Simulation summary

Compound  Space group  Case  Functional  Remark  Result
Mn6 Nb1 Ta2 V3  Cmmm  +2% (010) biaxial strain  PET-OMat-S (machine-learned potential)  -  lowest zone-centre optic mode frequency (negative when imaginary) 105.8 1/cm
S6 Se2 Sn3 Zr1  R-3m  -  r2SCAN meta-GGA  -  lowest zone-centre optic mode frequency (negative when imaginary) 33.97 1/cm
GeSi3  P-3m1  -  SG4  -  lowest zone-centre optic mode frequency (negative when imaginary) 63.96 1/cm
Ca2 H1 N1  P-3m1  -  HSE06 hybrid DFT  -  lowest zone-centre optic mode frequency (negative when imaginary) 144.2 1/cm
monoclinic BaBiO3  C2/m  -  r2SCAN meta-GGA  -  lowest zone-centre optic mode frequency (negative when imaginary) 52.09 1/cm
Cu2 Ge1 S1 Se2  Imm2  -  PET-MAD-S 1.6 (machine-learned potential)  -  lowest zone-centre optic mode frequency (negative when imaginary) 59.90 1/cm
C1 N3 Zr4  Pmmm  -  PET-OMat-S (machine-learned potential)  -  lowest zone-centre optic mode frequency (negative when imaginary) 130.5 1/cm
CoAl2  Fm-3m  on the lattice of PtAl2  vdW-DF-C09  -  lowest zone-centre optic mode frequency (negative when imaginary) 179.2 1/cm
L12 FePt₃  Pm-3m  +3% uniaxial deformation along [110]  r2SCAN meta-GGA  not the ground state  lowest zone-centre optic mode frequency (negative when imaginary) 85.30 1/cm
Ca1 S1 Se1 Y1  R3m  +2.4% shear deformation between [0001] and [1-100]  r2SCAN meta-GGA  -  lowest zone-centre optic mode frequency (negative when imaginary) 149.8 1/cm
In1 O6 Sn1 Sr1 Y1  R3  -  r2SCAN meta-GGA  -  lowest zone-centre optic mode frequency (negative when imaginary) 108.3 1/cm; ⟨ε_∞⟩ 3.921; orientationally averaged refractive index in the long-wavelength limit 1.980; extraordinary minus ordinary refractive index -0.060
C2 In1 Mg1 Ti4  P-6m2  -  PET-MAD-S 1.6 (machine-learned potential)  -  lowest zone-centre optic mode frequency (negative when imaginary) 76.94 1/cm
In2Al2PAs3  P3m1  -  PET-MAD-S 1.6 (machine-learned potential)  -  lowest zone-centre optic mode frequency (negative when imaginary) 43.31 1/cm
Cd2Be3S3Se2  Imm2  -  PET-OMAD-S (machine-learned potential)  -  lowest zone-centre optic mode frequency (negative when imaginary) 44.05 1/cm
Cu3 V1  Fm-3m  -  PET-OMat-S (machine-learned potential)  -  lowest zone-centre optic mode frequency (negative when imaginary) 173.2 1/cm
Al1 Ca1 Ir2 Zr1  I-4m2  -  HSE06 hybrid DFT  -  lowest zone-centre optic mode frequency (negative when imaginary) 105.6 1/cm